Calculated properties

DFT-r2SCAN gives V5Se4 (C2/m) a lattice vibrational entropy at 50 K of 18.0 J/(mol K), a lattice vibrational entropy at 100 K of 76.5 J/(mol K), a lattice vibrational entropy at 200 K of 189.0 J/(mol K), a lattice vibrational entropy at 298 K of 269.1 J/(mol K), a lattice vibrational entropy at 600 K of 420.3 J/(mol K) and a lattice vibrational entropy at 1000 K of 533.7 J/(mol K).